Computed values

At the r2SCAN meta-GGA level, CoAl₆ (P-1) shows a unit-cell volume of 105.0 Å³ and a number of atoms in the cell of 7.